* silicon boron oxynitride glass (Si₀.₆₆B₀.₃₄O₀.₅₇₉N₀.₈₃₄): r2SCAN+rVV10 (remark: a learned potential made the glass) average Born effective charge of B 2.12 e, average Born effective charge of N -2.13 e, average Born effective charge of O -1.83 e, average Born effective charge of Si 3.23 e
* Mg₂Ti₇O₁₅ in P2₁/m: r2SCAN+U calculated band gap E_g 0.00 eV
* BaLa₂MgS₅ in I4/mcm, uniaxial [110] strain of +2%: PET-OMAD-S (machine-learned potential) atomic volume 24.3 Å3/atom
* C₂H₄Sb₄ in Cc: r2SCAN+D3(BJ) atomic volume 20.0 Å3/atom
* V₃Co₄B₇ in Cmcm: DFT (r2SCAN) bare plasma frequency ω_pl 1.93 eV, √⟨v_F²⟩ 1.44 ×10⁵ m/s, product of resistivity and mean free path 21.5 ×10⁻¹⁶ Ω m², minimum plasma frequency 1.35 eV, maximum plasma frequency 2.31 eV, ρλ product along the best axis 16.1 ×10⁻¹⁶ Ω m²
* Cu₂ZnSnSe₃S in P1: r2SCAN + SOC (remark: The undoped crystal's own electrons and holes change the coefficient by 10 μV/K or more up to 10¹⁸ per cm³ at 300 K, up to 10¹⁹ at 600 K and up to 10²⁰ at 900 K, and the second set's often at heavier doping and lower temperature too. Those values, of which some even have their sign reversed, hang on the gap, and on giving electrons and holes the same relaxation time. r2SCAN usually makes a gap too narrow. HSE06 gives these bands a gap of 0.86 eV) intrinsic S at 300 K -241 μV/K, intrinsic S at 600 K -116 μV/K, intrinsic S at 900 K -87 μV/K
* GaNbO₄ in C2/m: DFT (r2SCAN) total (electronic + ionic) dielectric constant 15.1
* K2NiF4-type Ca₂SiO₄ in I4/mmm, hydrogen at an interstitial site, under the most favorable growth conditions for the defect: r2SCAN with HSE06 band edges E_form at the VBM (q = +1) -0.76 eV, E_form at the VBM (q = 0) 3.47 eV, E_form at the VBM (q = -1) 6.16 eV